Formula; Space group; Method; Result
C2 Mo1 Nb2 Ti1; #8; PBEsol; "unit cell volume (Z = 2) 157.1 Å³; volume per atom 13.09 Å³"
Cs2WO4; C2; r²SCAN+rVV10; unit cell volume (Z = 4) 639.0 Å³
manganese(II) oxide (MnO); #166; r²SCAN+U; "unit cell volume (hexagonal axes) 395.6 Å³; number of atoms in the cell 36"
Ba2 Si1 Zn1; #160; PET-OMAD-S (machine-learned potential); "unit cell volume (hexagonal axes) 429.9 Å³; number of atoms in the cell 12; volume per atom 35.82 Å³"
TiIrPt2; P4/nmm; r²SCAN; unit cell volume (Z = 2) 119.0 Å³
lanthanum oxybromide (LaOBr); #129; PBEsol; unit cell volume (6 atoms) 124.3 Å³
Cu1 La1 Rh1 Zn1; #160; r²SCAN; "unit cell volume (hexagonal axes) 234.6 Å³; number of atoms in the cell 12; volume per atom 19.55 Å³"
AgBeCl3; P21/c; r²SCAN+rVV10; "unit cell volume 443.6 Å³; number of formula units Z 4"
Al8 N12 Ti3; #157; PBEsol; "unit cell volume 245.6 Å³; number of atoms in the cell 23"
CsRbCd8As6; P2/m; PET-OMAD-S (machine-learned potential); unit cell volume (16 atoms) 431.4 Å³
AgPSe; Pnma; PBEsol; "unit cell volume 264.1 Å³; number of atoms in the cell 12"
Cr7 Mo1; #139; SCAN+rVV10; unit cell volume (Z = 2) 187.0 Å³
Ag2ZnSnS4; I-4; r²SCAN+rVV10; "unit cell volume 361.9 Å³; number of atoms in the cell 16"
Ge1 O4 Si1; #216; PBE; "unit cell volume 462.0 Å³; number of formula units Z 4; volume per atom 19.25 Å³"
InAlS2; C2/c; r²SCAN; "unit cell volume 1628 Å³; number of formula units Z 16"
Au1 Na1 O4 Sc2; #12; WC; "unit cell volume 221.6 Å³; number of atoms in the cell 16"